Simulation summary

formula & space group & method & result \\
\hline
F$_7$InPt & P2$_1$/c & DFT (r2SCAN) & principal component of the electric field gradient at the indium site -5.47 ×10²¹ V/m²; In quadrupolar asymmetry parameter η$_Q$ 0.62; magnitude of C$_Q$(In) 102 MHz; max. NQR freq. (In) 16.5 MHz \\
C9H11IO3 & P-1 & r2SCAN+rVV10 & principal component of the electric field gradient at the iodine site 108 ×10²¹ V/m²; I quadrupolar asymmetry parameter η$_Q$ 0.03; magnitude of C$_Q$(I) 1803 MHz; max. NQR freq. (I) 541 MHz \\
AlFe$_2$Pd$_8$ & C2/m & DFT (r2SCAN) & principal component of the electric field gradient at the iron site -1.51 ×10²¹ V/m²; Fe quadrupolar asymmetry parameter η$_Q$ 0.87; principal component of the electric field gradient at the aluminum site -1.10 ×10²¹ V/m²; Al quadrupolar asymmetry parameter η$_Q$ 0.06; magnitude of C$_Q$(Al) 3.90 MHz; max. NQR freq. (Al) 1.17 MHz \\
V6MnAl & Amm2 & DFT (r2SCAN) & principal component of the electric field gradient at the manganese site -1.78 ×10²¹ V/m²; Mn quadrupolar asymmetry parameter η$_Q$ 0.38; magnitude of C$_Q$(Mn) 14.2 MHz; max. NQR freq. (Mn) 4.14 MHz; principal component of the electric field gradient at the aluminum site 0.45 ×10²¹ V/m²; Al quadrupolar asymmetry parameter η$_Q$ 0.04 \\
BaSrSn & Pnma & DFT (r2SCAN) & principal component of the electric field gradient at the barium site 5.68 ×10²¹ V/m²; Ba quadrupolar asymmetry parameter η$_Q$ 0.41; magnitude of C$_Q$(Ba) 32.4 MHz; max. NQR freq. (Ba) 16.7 MHz; principal component of the electric field gradient at the strontium site 1.81 ×10²¹ V/m²; Sr quadrupolar asymmetry parameter η$_Q$ 0.12 \\
Ag$_5$Ca$_6$Pd & Cmmm & DFT (r2SCAN) & principal component of the electric field gradient at the palladium site -0.42 ×10²¹ V/m²; Pd quadrupolar asymmetry parameter η$_Q$ 0.67; magnitude of C$_Q$(Pd) 6.77 MHz; max. NQR freq. (Pd) 1.89 MHz \\
ordered Sr$_3$Sb$_{1.5}$P$_{0.5}$ & P2$_1$/c & r2SCAN+rVV10 & principal component of the electric field gradient at the phosphorus site 1.89 ×10²¹ V/m²; P quadrupolar asymmetry parameter η$_Q$ 0.83 \\
O$_7$Pb$_2$Rb$_2$Si$_2$ & P$\bar{3}$m1 & DFT (r2SCAN) & principal component of the electric field gradient at the rubidium site 1.84 ×10²¹ V/m²; Rb quadrupolar asymmetry parameter η$_Q$ 0.00; magnitude of C$_Q$(Rb) 5.94 MHz; max. NQR freq. (Rb) 2.97 MHz; principal component of the electric field gradient at the lead site -34.8 ×10²¹ V/m²; Pb quadrupolar asymmetry parameter η$_Q$ 0.00 \\
BiAlRhO6 & P-31c & DFT (r2SCAN) & principal component of the electric field gradient at the bismuth site -8.38 ×10²¹ V/m²; Bi quadrupolar asymmetry parameter η$_Q$ 0.00; magnitude of C$_Q$(Bi) 85.5 MHz; max. NQR freq. (Bi) 14.3 MHz; principal component of the electric field gradient at the aluminum site 0.31 ×10²¹ V/m²; Al quadrupolar asymmetry parameter η$_Q$ 0.00 \\
AlGaNi$_4$Zr$_2$ & P$\bar{3}$m1 & DFT (r2SCAN) & principal component of the electric field gradient at the zirconium site -6.06 ×10²¹ V/m²; Zr quadrupolar asymmetry parameter η$_Q$ 0.00; magnitude of C$_Q$(Zr) 25.8 MHz; max. NQR freq. (Zr) 7.73 MHz; principal component of the electric field gradient at the gallium site 10.8 ×10²¹ V/m²; Ga quadrupolar asymmetry parameter η$_Q$ 0.00 \\
FeRu$_3$V & P$\bar{1}$ & DFT (r2SCAN) & principal component of the electric field gradient at the vanadium site 1.91 ×10²¹ V/m²; V quadrupolar asymmetry parameter η$_Q$ 0.23; magnitude of C$_Q$(V) 2.40 MHz; max. NQR freq. (V) 0.512 MHz; principal component of the electric field gradient at the iron site -1.67 ×10²¹ V/m²; Fe quadrupolar asymmetry parameter η$_Q$ 0.85 \\
Lu$_5$OSn$_3$ & I4/mcm & DFT (r2SCAN) & principal component of the electric field gradient at the oxygen site -0.07 ×10²¹ V/m²; O quadrupolar asymmetry parameter η$_Q$ 0.00; magnitude of C$_Q$(O) 0.042 MHz; max. NQR freq. (O) 0.013 MHz \\